1. LiRbTe (F-43m): WC cell volume V 466.5 Å³, number of atoms in the cell 12
2. Bi3Te2Se2 (C2/m): r²SCAN+rVV10 cell volume V (14 atoms) 460.7 Å³
3. Ba3ZrRu2O9 (P6_3/mmc): r2SCAN meta-GGA cell volume V (30 atoms) 417.0 Å³, volume per atom 13.90 Å³
4. Ta2Nb3Bi (Amm2): HSE06 hybrid DFT cell volume V (12 atoms) 225.8 Å³
5. lithium metasilicate (Li2SiO3) (Cmc2_1): PET-MAD-S 1.6+D3(BJ) (machine-learned potential) cell volume V (24 atoms) 228.6 Å³
6. ordered K1.5Na0.5ThTe3 (C2/m): r²SCAN+rVV10 cell volume V (24 atoms) 894.7 Å³
7. HgMg2Zn2SeTe4 (Cm): PET-OMat-S+D3(BJ) (machine-learned potential) cell volume V 1205 Å³, number of atoms in the cell 40
8. Mg2HgS3 (Fdd2): r²SCAN+rVV10 cell volume V 2243 Å³, number of atoms in the cell 96